Q: What does r2SCAN+rVV10 give for a film of monoclinic Al₂O₃(100) on ZnGeP₂(101)?
A: The work per unit area to separate the interface into two free surfaces is 0.399 J/m2, the shortest interatomic distance across the interface is 2.00 angstrom and the potential step due to the interface dipole is -0.360 eV.

Task: estimate the r2SCAN+rVV10 result for a film of HfRu(110) on CdF₂(110), coincidence cell 3 (remark: this method failed a lab check: work of separation).
Answer: work per unit area to separate the interface into two free surfaces 2.54 J/m2

Task: estimate the r2SCAN+rVV10 result for a film of Ba₃W₂O₉(011̄2) on AlNbO₄(110).
Answer: work per unit area to separate the interface into two free surfaces 1.16 J/m2, shortest interatomic distance across the interface 1.88 angstrom and potential step due to the interface dipole -1.63 eV

Q: What does r2SCAN+rVV10 give for a film of Li₂Te(110) on SnO₂(100)?
A: The work per unit area to separate the interface into two free surfaces is 1.28 J/m2, the shortest interatomic distance across the interface is 1.83 angstrom and the potential step due to the interface dipole is -1.59 eV.

Task: estimate the r2SCAN+rVV10 result for a film of Sb(0001) on PbF₂(111), coincidence cell 2 (remark: this method failed a lab check: work of separation).
Answer: work per unit area to separate the interface into two free surfaces 0.264 J/m2

Task: estimate the r2SCAN+rVV10 result for a film of Al(111) on CuAl₂(101), coincidence cell 4.
Answer: work per unit area to separate the interface into two free surfaces 2.05 J/m2, shortest interatomic distance across the interface 2.49 angstrom and work function of Al minus that of CuAl₂ -0.621 eV

Task: estimate the r2SCAN+rVV10 result for P-3m1 La2O3(0001) on P42/mmc PtS(101).
Answer: work per unit area to separate the interface into two free surfaces 1.47 J/m2, shortest interatomic distance across the interface 2.01 angstrom and potential step due to the interface dipole -1.63 eV

Q: What does r2SCAN+rVV10 give for the Pd(001)/Ca-terminated CaSnO₃(010) (orthorhombic perovskite structure) interface (remark: this method failed a lab check: a work of adhesion's change between two substrates)?
A: The reversible work per unit area to separate the interface into two free surfaces is 1.24 J/m2, the work of adhesion (capped at twice the metal surface energy) is 1.24 J/m2 and the contact angle θ is 114 deg.

Task: estimate the r2SCAN+rVV10 result for a film of PdSe₂(001) on Cu₂ZnSiTe₄(001).
Answer: work per unit area to separate the interface into two free surfaces 0.60 J/m2, shortest interatomic distance across the interface 2.42 angstrom and potential step due to the interface dipole 0.25 eV

Task: estimate the r2SCAN+rVV10 result for a film of V₂AlC(0001) on ZnGa₂O₄(111) (remark: this method failed a lab check: work of separation).
Answer: work per unit area to separate the interface into two free surfaces 3.43 J/m2

Q: What does r2SCAN+rVV10 give for Fm-3m SnTe(100) on P63/mmc MoTe2(0001)?
A: The work per unit area to separate the interface into two free surfaces is 0.395 J/m2, the shortest interatomic distance across the interface is 3.77 angstrom and the potential step due to the interface dipole is -0.0810 eV.

Task: estimate the r2SCAN+rVV10 result for P63/mmc Ta2AlC(0001) on I4/mcm CuAl2(110).
Answer: work per unit area to separate the interface into two free surfaces 3.91 J/m2, shortest interatomic distance across the interface 2.65 angstrom and work function of Ta₂AlC minus that of CuAl₂ 0.54 eV

Task: estimate the r2SCAN+rVV10 result for Pmc21 AlInN2(100) [wurtzite (11-20)] on R-3m B6P(01-12).
Answer: work per unit area to separate the interface into two free surfaces 3.59 J/m2, shortest interatomic distance across the interface 1.52 angstrom and potential step due to the interface dipole -0.660 eV

Task: estimate the r2SCAN+rVV10 result for R-3c Ga2O3(0001) on R-3m Ca2AsI(0001).
Answer: work per unit area to separate the interface into two free surfaces 0.246 J/m2, shortest interatomic distance across the interface 2.84 angstrom and potential step due to the interface dipole 0.930 eV

Task: estimate the r2SCAN+rVV10 result for a film of Bi(011̄2) on monoclinic BiVO₄(111̄) (remark: this method failed a lab check: work of separation).
Answer: work per unit area to separate the interface into two free surfaces 0.40 J/m2

Q: What does r2SCAN+rVV10 give for Ccce AuSn4(110) on P63mc CdBr2(0001) [4H polytype] (remark: this method failed a lab check: work of separation)?
A: The work per unit area to separate the interface into two free surfaces is 0.22 J/m2.

Q: What does r2SCAN+rVV10 give for a film of LaBO₃(101) on Ba₂OTe(001)?
A: The work per unit area to separate the interface into two free surfaces is 0.94 J/m2, the shortest interatomic distance across the interface is 2.76 angstrom and the potential step due to the interface dipole is -0.32 eV.

Q: What does r2SCAN+rVV10 give for a film of AlB2-type YSi₂(101̄1) on AlN(112̄0) (remark: this method failed a lab check: work of separation)?
A: The work per unit area to separate the interface into two free surfaces is 1.46 J/m2.

Q: What does r2SCAN+rVV10 give for a film of hexagonal BN(0001) on HgCdTe₂(001) [zincblende (100)]?
A: The work per unit area to separate the interface into two free surfaces is 0.274 J/m2, the shortest interatomic distance across the interface is 3.48 angstrom and the potential step due to the interface dipole is -0.252 eV.

Task: estimate the r2SCAN+rVV10 result for a film of Bi₄Si₃O₁₂(110) on BaPdS₂(010).
Answer: work per unit area to separate the interface into two free surfaces 0.57 J/m2, shortest interatomic distance across the interface 2.63 angstrom and potential step due to the interface dipole 0.70 eV

Q: What does r2SCAN+rVV10 give for a film of YGa₂(101̄1) on BaAl₂Te₄(100) (remark: this method failed a lab check: work of separation)?
A: The work per unit area to separate the interface into two free surfaces is 0.569 J/m2.

Task: estimate the r2SCAN+rVV10 result for a film of CrB(010) on Sb(0001), coincidence cell 2.
Answer: work per unit area to separate the interface into two free surfaces 1.84 J/m2, shortest interatomic distance across the interface 2.46 angstrom and work function of CrB minus that of Sb -0.0789 eV

Task: estimate the r2SCAN+rVV10 result for Ccce AuSn4(010) on I4/mcm BaTe2(112) (remark: this method failed a lab check: work of separation).
Answer: work per unit area to separate the interface into two free surfaces 0.58 J/m2

Task: estimate the r2SCAN+rVV10 result for a film of V₅Si₃(101) on Nb₆C₅(111̄).
Answer: work per unit area to separate the interface into two free surfaces 4.67 J/m2, shortest interatomic distance across the interface 1.96 angstrom and work function of V₅Si₃ minus that of Nb₆C₅ 0.238 eV